{"formula": "C14 Ru₂Y", "xc": "PET-OMat-S (machine-learned potential)", "unit cell volume [Å³]": 214.1, "number of atoms in the cell": 12}